Simulation summary

| Formula | Symmetry | Method | Unit cell volume (hexagonal axes) [Å³] | Number of atoms in the cell |
|---|---|---|---|---|
| rhombohedral calcium nickel ruthenium boride Ca₃Ni₆RuB₂ | R3̄m | r²SCAN | 485.6 | 36 |